Ba6Ag5Sn (space group Immm) | r2SCAN | unscreened plasma energy of the conduction electrons: 2.75 eV | smallest principal Drude plasma energy ħω_p: 2.41 eV | lowest plasmon frequency: 6.49 eV | total solar absorptance of an opaque surface: 49 % | VLT (10 nm film): 44 % | hyperbolic bandwidth: 0.00 eV
Ni2IrCu (space group Cmmm) | r2SCAN | unscreened plasma energy of the conduction electrons: 5.77 eV | smallest principal Drude plasma energy ħω_p: 4.97 eV | lowest plasmon frequency: 16.53 eV | plasmonic quality factor −ε_1/ε_2 at 633 nm: 0.62 | total solar absorptance of an opaque surface: 27 % | VLT (10 nm film): 18 %
Ni4Zn (space group R-3m) | r2SCAN | unscreened plasma energy of the conduction electrons: 5.06 eV | smallest principal Drude plasma energy ħω_p: 4.08 eV | lowest plasmon frequency: 11.49 eV | plasmonic quality factor −ε_1/ε_2 at 633 nm: 0.58 | total solar absorptance of an opaque surface: 29 % | VLT (10 nm film): 21 %
Y2AuZn4Al3 (space group P-4m2) | r2SCAN | unscreened plasma energy of the conduction electrons: 5.20 eV | smallest principal Drude plasma energy ħω_p: 5.06 eV | lowest plasmon frequency: 13.36 eV | plasmonic quality factor −ε_1/ε_2 at 633 nm: 0.04 | total solar absorptance of an opaque surface: 39 % | VLT (10 nm film): 26 %
Fe2Co3 (space group I4/mmm) | r2SCAN | unscreened plasma energy of the conduction electrons: 6.99 eV | smallest principal Drude plasma energy ħω_p: 6.75 eV | lowest plasmon frequency: 8.82 eV | plasmonic quality factor −ε_1/ε_2 at 633 nm: 0.12 | total solar absorptance of an opaque surface: 37 % | VLT (10 nm film): 28 %
MgNbAu2 (space group P4/mmm) | r2SCAN | unscreened plasma energy of the conduction electrons: 6.68 eV | smallest principal Drude plasma energy ħω_p: 5.03 eV | lowest plasmon frequency: 11.51 eV | plasmonic quality factor −ε_1/ε_2 at 633 nm: 0.34 | total solar absorptance of an opaque surface: 35 % | VLT (10 nm film): 29 %
HfNbMn4 (space group F-43m) | r2SCAN | unscreened plasma energy of the conduction electrons: 1.04 eV | lowest plasmon frequency: 8.58 eV | total solar absorptance of an opaque surface: 42 % | VLT (10 nm film): 20 % | mean imaginary part of the interband dielectric function from 800 to 2500 nm: 46
YZn11Al (space group C2/m) | r2SCAN | unscreened plasma energy of the conduction electrons: 5.70 eV | smallest principal Drude plasma energy ħω_p: 5.12 eV | lowest plasmon frequency: 12.62 eV | plasmonic quality factor −ε_1/ε_2 at 633 nm: 0.08 | total solar absorptance of an opaque surface: 32 % | VLT (10 nm film): 9 %
SrCaMg2In4 (space group R-3m) | r2SCAN | unscreened plasma energy of the conduction electrons: 3.85 eV | smallest principal Drude plasma energy ħω_p: 3.77 eV | lowest plasmon frequency: 10.87 eV | plasmonic quality factor −ε_1/ε_2 at 633 nm: 0.20 | total solar absorptance of an opaque surface: 35 % | VLT (10 nm film): 18 %
MgPd2Zn2 (space group P4/mbm) | r2SCAN | unscreened plasma energy of the conduction electrons: 6.47 eV | smallest principal Drude plasma energy ħω_p: 5.88 eV | lowest plasmon frequency: 10.30 eV | plasmonic quality factor −ε_1/ε_2 at 633 nm: 0.59 | total solar absorptance of an opaque surface: 32 % | VLT (10 nm film): 31 %
YZrGa (space group P4/nmm) | r2SCAN | unscreened plasma energy of the conduction electrons: 3.02 eV | smallest principal Drude plasma energy ħω_p: 2.35 eV | lowest plasmon frequency: 14.14 eV | plasmonic quality factor −ε_1/ε_2 at 633 nm: 0.28 | total solar absorptance of an opaque surface: 45 % | VLT (10 nm film): 33 %
SrPd4In2 (space group I4/mcm) | r2SCAN | unscreened plasma energy of the conduction electrons: 4.63 eV | smallest principal Drude plasma energy ħω_p: 4.04 eV | lowest plasmon frequency: 8.70 eV | plasmonic quality factor −ε_1/ε_2 at 633 nm: 0.50 | total solar absorptance of an opaque surface: 38 % | VLT (10 nm film): 36 %
CoNi9Zn2 (space group P4/mmm) | r2SCAN | unscreened plasma energy of the conduction electrons: 5.17 eV | smallest principal Drude plasma energy ħω_p: 4.67 eV | lowest plasmon frequency: 11.21 eV | plasmonic quality factor −ε_1/ε_2 at 633 nm: 0.60 | total solar absorptance of an opaque surface: 28 % | VLT (10 nm film): 22 %
Zr2FeRu (space group P4/mmm) | r2SCAN | unscreened plasma energy of the conduction electrons: 3.82 eV | smallest principal Drude plasma energy ħω_p: 3.31 eV | lowest plasmon frequency: 13.02 eV | total solar absorptance of an opaque surface: 43 % | VLT (10 nm film): 19 % | hyperbolic bandwidth: 0.00 eV
Mg3Rh2Pt (space group Cmmm) | r2SCAN | unscreened plasma energy of the conduction electrons: 6.17 eV | smallest principal Drude plasma energy ħω_p: 6.05 eV | lowest plasmon frequency: 15.29 eV | plasmonic quality factor −ε_1/ε_2 at 633 nm: 0.52 | total solar absorptance of an opaque surface: 32 % | VLT (10 nm film): 29 %
CaPtIn (space group Pnma) | r2SCAN | unscreened plasma energy of the conduction electrons: 4.41 eV | smallest principal Drude plasma energy ħω_p: 3.99 eV | lowest plasmon frequency: 11.15 eV | plasmonic quality factor −ε_1/ε_2 at 633 nm: 0.30 | total solar absorptance of an opaque surface: 40 % | VLT (10 nm film): 36 %
Y3Al5 (space group Cmcm) | r2SCAN | unscreened plasma energy of the conduction electrons: 3.31 eV | smallest principal Drude plasma energy ħω_p: 2.71 eV | lowest plasmon frequency: 13.97 eV | plasmonic quality factor −ε_1/ε_2 at 633 nm: 0.10 | total solar absorptance of an opaque surface: 42 % | VLT (10 nm film): 30 %
La6ScAg5 (space group Cmmm) | r2SCAN | unscreened plasma energy of the conduction electrons: 2.45 eV | smallest principal Drude plasma energy ħω_p: 2.37 eV | lowest plasmon frequency: 10.78 eV | plasmonic quality factor −ε_1/ε_2 at 633 nm: 0.37 | total solar absorptance of an opaque surface: 39 % | VLT (10 nm film): 33 %
Mg5NiAg2 (space group Pbam) | r2SCAN | unscreened plasma energy of the conduction electrons: 6.32 eV | smallest principal Drude plasma energy ħω_p: 6.11 eV | lowest plasmon frequency: 9.86 eV | plasmonic quality factor −ε_1/ε_2 at 633 nm: 1.1 | total solar absorptance of an opaque surface: 23 % | VLT (10 nm film): 24 %
Mn3Ni2 (space group P4/mmm) | r2SCAN | unscreened plasma energy of the conduction electrons: 4.49 eV | smallest principal Drude plasma energy ħω_p: 3.95 eV | lowest plasmon frequency: 14.52 eV | plasmonic quality factor −ε_1/ε_2 at 633 nm: 0.16 | total solar absorptance of an opaque surface: 42 % | VLT (10 nm film): 34 %
Ca2Pt2Bi (space group C2/c) | r2SCAN | unscreened plasma energy of the conduction electrons: 3.16 eV | smallest principal Drude plasma energy ħω_p: 2.26 eV | lowest plasmon frequency: 11.64 eV | total solar absorptance of an opaque surface: 50 % | VLT (10 nm film): 29 % | hyperbolic bandwidth: 0.00 eV
CaLa2SnO (space group P4/mmm) | r2SCAN+rVV10 | unscreened plasma energy of the conduction electrons: 3.66 eV | smallest principal Drude plasma energy ħω_p: 3.61 eV | total solar absorptance of an opaque surface: 52 % | VLT (10 nm film): 37 % | hyperbolic bandwidth: 0.00 eV
Sc2Pd2Zn3 (space group C2/m) | r2SCAN | unscreened plasma energy of the conduction electrons: 4.47 eV | smallest principal Drude plasma energy ħω_p: 3.64 eV | lowest plasmon frequency: 12.59 eV | plasmonic quality factor −ε_1/ε_2 at 633 nm: 0.44 | total solar absorptance of an opaque surface: 37 % | VLT (10 nm film): 33 %
Zr2Se (space group C2/m) | r2SCAN | unscreened plasma energy of the conduction electrons: 2.02 eV | smallest principal Drude plasma energy ħω_p: 1.49 eV | lowest plasmon frequency: 18.24 eV | plasmonic quality factor −ε_1/ε_2 at 633 nm: 0.01 | total solar absorptance of an opaque surface: 50 % | VLT (10 nm film): 33 %
Mg2AgAl3 (space group P63/mmc) | r2SCAN | unscreened plasma energy of the conduction electrons: 5.60 eV | smallest principal Drude plasma energy ħω_p: 4.42 eV | lowest plasmon frequency: 13.22 eV | plasmonic quality factor −ε_1/ε_2 at 633 nm: 0.84 | total solar absorptance of an opaque surface: 23 % | VLT (10 nm film): 14 %
Ca2Ir3CuSn4 (space group P-4m2) | r2SCAN | unscreened plasma energy of the conduction electrons: 4.03 eV | smallest principal Drude plasma energy ħω_p: 2.94 eV | lowest plasmon frequency: 14.68 eV | plasmonic quality factor −ε_1/ε_2 at 633 nm: 0.72 | total solar absorptance of an opaque surface: 36 % | VLT (10 nm film): 40 %
Ba2NiCuAs2 (space group P-6m2) | r2SCAN | unscreened plasma energy of the conduction electrons: 2.91 eV | smallest principal Drude plasma energy ħω_p: 0.25 eV | lowest plasmon frequency: 11.26 eV | total solar absorptance of an opaque surface: 61 % | VLT (10 nm film): 45 % | hyperbolic bandwidth: 0.32 eV
SrNi2Ga3 (space group Cmcm) | r2SCAN | unscreened plasma energy of the conduction electrons: 3.60 eV | smallest principal Drude plasma energy ħω_p: 3.37 eV | lowest plasmon frequency: 13.68 eV | total solar absorptance of an opaque surface: 45 % | VLT (10 nm film): 30 % | hyperbolic bandwidth: 0.00 eV
Ti3ZnC2 MAX phase | r2SCAN | unscreened plasma energy of the conduction electrons: 3.55 eV | smallest principal Drude plasma energy ħω_p: 1.76 eV | lowest plasmon frequency: 12.87 eV | total solar absorptance of an opaque surface: 47 % | VLT (10 nm film): 32 % | hyperbolic bandwidth: 0.00 eV
Hf2Pt9Cu (space group P4/mmm) | r2SCAN | unscreened plasma energy of the conduction electrons: 4.09 eV | smallest principal Drude plasma energy ħω_p: 3.52 eV | total solar absorptance of an opaque surface: 41 % | VLT (10 nm film): 12 % | hyperbolic bandwidth: 0.00 eV | mean imaginary part of the interband dielectric function from 800 to 2500 nm: 29
Ni4Ir2GaSi (space group P-4m2) | r2SCAN | unscreened plasma energy of the conduction electrons: 4.45 eV | smallest principal Drude plasma energy ħω_p: 3.93 eV | lowest plasmon frequency: 18.48 eV | plasmonic quality factor −ε_1/ε_2 at 633 nm: 0.15 | total solar absorptance of an opaque surface: 37 % | VLT (10 nm film): 18 %
NbH (space group Cccm) | r2SCAN | unscreened plasma energy of the conduction electrons: 5.74 eV | smallest principal Drude plasma energy ħω_p: 5.48 eV | lowest plasmon frequency: 21.33 eV | plasmonic quality factor −ε_1/ε_2 at 633 nm: 0.02 | total solar absorptance of an opaque surface: 41 % | VLT (10 nm film): 22 %